{"compound": "Co4 Ni1 Ta1", "space_group": "#216", "method": "optB88-vdW", "formation energy [eV/atom]": -0.1}